r2SCAN run on intermetallic MgZr3Zn2 (No. 123) finished: cell volume V = 116.9 Å³, number of atoms in the cell = 6, volume per atom = 19.49 Å³
PBEsol run on LiMgAs (P4/nmm) finished: unit cell volume (6 atoms) = 103.2 Å³, volume per atom = 17.20 Å³
PBEsol run on Ba2TiSnO6 (barium titanium tin oxide) (No. 25) finished: unit cell volume = 133.6 Å³, number of formula units Z = 1
r2SCAN run on In3Au2P5 (C2/m) finished: conventional cell volume = 387.5 Å³, number of formula units Z = 2
r2SCANh run on PbTa2O6 (P4/mmm) finished: cell volume V = 123.8 Å³, number of formula units Z = 1
r2SCAN run on RuO2 (Pa-3) finished: unit cell volume = 113.2 Å³, number of formula units Z = 4
PBEsol run on intermetallic BaCaZnBi2 (No. 36) finished: unit cell volume (Z = 4) = 640.0 Å³
PET-OMat-S (machine-learned potential) run on intermetallic Cu2Au7 (No. 162) finished: volume of the unit cell (9 atoms) = 150.9 Å³
r2SCAN+D3(BJ) run on C5H10N2O5 (No. 15) finished: volume of the conventional unit cell (88 atoms) = 749.1 Å³, volume per atom = 8.513 Å³
r2SCAN+rVV10 run on NbW3Ni4Ge4 (Pm) finished: cell volume V = 161.5 Å³, number of formula units Z = 1
PBE run on Ca4Cd4AsP3Cl4 (No. 187) finished: unit cell volume = 449.8 Å³, number of atoms in the cell = 16
r2SCAN run on AgBSnO4 (I-4) finished: unit cell volume = 186.9 Å³, number of atoms in the cell = 14
PET-OMAD-S+D3(BJ) (machine-learned potential) run on cesium strontium bromide (CsSrBr3) (No. 148) finished: cell volume (hexagonal axes, 30 atoms) = 1170 Å³
HISS run on intermetallic Pd5Ni (No. 123) (remark: doubtful) finished: cell volume = 87.42 Å³, number of atoms in the cell = 6, volume per atom = 14.57 Å³
r2SCAN+rVV10 run on GeSn3S7Se (No. 156) finished: volume of the conventional unit cell = 271.8 Å³, number of atoms in the cell = 12
PBE run on Cs4Ag3F12 (cesium silver fluoride) (No. 204) finished: cell volume = 807.1 Å³, number of atoms in the cell = 38, volume per atom = 21.24 Å³
r2SCAN+U run on Sr2Ti3O8 (Cmmm) finished: unit cell volume = 304.5 Å³, number of formula units Z = 2
r2SCAN run on SrAs2O6 (No. 162) finished: cell volume V (Z = 1) = 112.2 Å³, volume per atom = 12.47 Å³
r2SCAN run on SrSc3As3 (C2/m) finished: unit cell volume = 662.8 Å³, number of atoms in the cell = 28
r2SCAN+rVV10 run on HfBaSe2S (No. 123) finished: cell volume V (5 atoms) = 134.8 Å³, volume per atom = 26.95 Å³
r2SCAN run on Ag5Lu2O6 (silver lutetium oxide) (No. 162) finished: cell volume (Z = 1) = 190.5 Å³
r2SCAN run on Th5GeSe4 (No. 71) finished: volume of the unit cell = 533.8 Å³, number of formula units Z = 2
PBEsol run on La2Au4HgGe (lanthanum gold mercury germanide) (No. 166) finished: conventional cell volume (hexagonal axes) = 526.2 Å³, number of atoms in the cell = 24
r2SCAN run on Pd5Sn (C2) finished: unit cell volume (Z = 2) = 187.6 Å³
PET-MAD-S 1.6 (machine-learned potential) run on La2Ag4InGa (R-3m) finished: unit cell volume (hexagonal axes) = 541.7 Å³, number of atoms in the cell = 24, volume per atom = 22.57 Å³
r2SCAN run on TiNb2O6 (P321) finished: volume of the unit cell (27 atoms) = 303.2 Å³
PET-OMAD-S (machine-learned potential) run on Si2GeSn (P3m1) finished: cell volume V = 191.8 Å³, number of formula units Z = 2
PBEsol run on ZnBr3 (zinc bromide) (No. 5) finished: volume of the unit cell = 523.0 Å³, number of formula units Z = 4, volume per atom = 32.69 Å³
r2SCAN run on Mg2CuInS4 (magnesium copper indium sulfide) (No. 121) finished: unit cell volume (16 atoms) = 351.0 Å³
PBE run on CsCaAs (cesium calcium arsenide) (No. 129) finished: cell volume (6 atoms) = 227.0 Å³
PBEsol run on cubic perovskite NbCaO3 (No. 221) finished: unit-cell volume (5 atoms) = 62.85 Å³
r2SCAN+rVV10 run on InSbS (No. 12) finished: volume of the conventional unit cell (Z = 4) = 353.6 Å³, volume per atom = 29.47 Å³